| Crystal | Symmetry | Functional | Incompressibility [GPa] |
|---|---|---|---|
| YTi₃B₈ | No. 191 | PET-OMAD-S (machine-learned potential) | 230 |